Computed values

Crystal & Method & Remark & Result \\
\hline
P63/mmc BaAgSb(10-10) on F-43m GaN(110) & r2SCAN+rVV10 & - & work of interfacial separation 0.858 J m-2; d$_{min}$ (film–substrate) 2.29 Å; interface dipole -0.564 eV \\
ThIr$_5$(0001)/aluminum antimonide (111)A, fit 2 & r2SCAN+rVV10 & this method failed a lab check: work of separation & work of interfacial separation 3.10 J m-2 \\
P63/m Nb3Se4(10-10) on F-43m GaAs(110) & r2SCAN+rVV10 & this method failed a lab check: work of separation & work of interfacial separation 0.99 J m-2 \\
Ba$_2$OTe(001)/hexagonal molybdenum ditelluride (0001) & r2SCAN+rVV10 & - & work of interfacial separation 0.33 J m-2; d$_{min}$ (film–substrate) 3.73 Å; interface dipole -0.43 eV \\
P-31m Ta2N(0001) on P6/mmm ThIr5(0001) & r2SCAN+rVV10 & - & work of interfacial separation 7.08 J m-2; d$_{min}$ (film–substrate) 2.62 Å; Φ(film) − Φ(substrate) -0.554 eV \\
TbHg(111)/In$_6$WO$_{12}$(0001) & r2SCAN+rVV10 & this method failed a lab check: work of separation & work of interfacial separation 2.42 J m-2 \\
ScPd$_3$(100)/antimony selenide (100) & r2SCAN+rVV10 & this method failed a lab check: work of separation & work of interfacial separation 1.70 J m-2 \\
Pd(001) on RuO2(101) (rutile structure) & r2SCAN+rVV10 & - & work of separation (WoS) 2.30 J m-2; work of adhesion (capped at twice the metal surface energy) 2.30 J m-2; contact angle (CA) 84 degrees; interface spacing 1.69 Å \\
SRO(100)/strontium pyroniobate (010) & r2SCAN+rVV10 & this method failed a lab check: work of separation & work of interfacial separation 1.83 J m-2 \\
YZn(100)/CZTSe(001) & r2SCAN+rVV10 & this method failed a lab check: work of separation & work of interfacial separation 3.05 J m-2 \\
magnesium(0001)/titanium aluminum carbide 312 (0001) & r2SCAN+rVV10 & - & work of interfacial separation 2.98 J m-2; d$_{min}$ (film–substrate) 3.08 Å; Φ(film) − Φ(substrate) -0.947 eV \\
gadolinium indate (11-20)/Ga$_2$AsP(100) [zincblende (110)] & r2SCAN+rVV10 & - & work of interfacial separation 1.00 J m-2; d$_{min}$ (film–substrate) 1.90 Å; interface dipole -0.99 eV \\
InGaP$_2$(100) [zincblende (110)]/ScAl$_3$N$_4$(010) [wurtzite (11-20)] & r2SCAN+rVV10 & - & work of interfacial separation 1.21 J m-2; d$_{min}$ (film–substrate) 1.77 Å; interface dipole 1.38 eV \\
P63/mmc Mg(0001) on Immm Nb3B4(001) & r2SCAN+rVV10 & - & work of interfacial separation 2.74 J m-2; d$_{min}$ (film–substrate) 2.74 Å; Φ(film) − Φ(substrate) -0.155 eV \\
calcium tungstate (112)/silver(111) interface & r2SCAN+rVV10 & this method failed a lab check: a work of adhesion's change between two substrates & work of separation (WoS) 0.53 J m-2; work of adhesion (capped at twice the metal surface energy) 0.53 J m-2; contact angle (CA) 125 degrees \\
Fm-3m NaF(100) on Pm-3m Ca3BiN(100) & r2SCAN+rVV10 & - & work of interfacial separation 0.437 J m-2; d$_{min}$ (film–substrate) 2.38 Å; interface dipole -0.981 eV \\
zinc telluride (110)/InGaAs$_2$(100) [zincblende (110)] & r2SCAN+rVV10 & - & work of interfacial separation 1.18 J m-2; d$_{min}$ (film–substrate) 2.40 Å; interface dipole -0.103 eV \\
lanthanum tristannide (100)/Ba$_3$In$_2$O$_6$(001) & r2SCAN+rVV10 & this method failed a lab check: work of separation & work of interfacial separation 1.10 J m-2 \\
barium tungstate (001)/palladium(001) interface & r2SCAN+rVV10 & this method failed a lab check: a work of adhesion's change between two substrates & work of separation (WoS) 0.79 J m-2; work of adhesion (capped at twice the metal surface energy) 0.79 J m-2; contact angle (CA) 129 degrees \\
ruthenium aluminide (100)/barium orthostannate (001) & r2SCAN+rVV10 & this method failed a lab check: work of separation & work of interfacial separation 1.38 J m-2 \\
P-1 HfZrO4(110) [baddeleyite (110)] on C2/m Sc2Si2O7(110) & r2SCAN+rVV10 & - & work of interfacial separation 1.66 J m-2; d$_{min}$ (film–substrate) 2.05 Å; interface dipole -1.10 eV \\
Cmcm YSi(111) on Cmcm YGe(111) & r2SCAN+rVV10 & - & work of interfacial separation 2.53 J m-2; d$_{min}$ (film–substrate) 2.58 Å; Φ(film) − Φ(substrate) -0.0776 eV \\
palladium silicide (10−11)/aluminum(111) interface & r2SCAN+rVV10 & this method failed its lab check & work of separation (WoS) 2.66 J m-2; work of adhesion (capped at twice the metal surface energy) 2.06 J m-2; contact angle (CA) 0 degrees \\
P63/mcm Zr5Si3(10-10) on P-4m2 HgCdTe2(100) [zincblende (110)] & r2SCAN+rVV10 & this method failed a lab check: work of separation & work of interfacial separation 2.25 J m-2 \\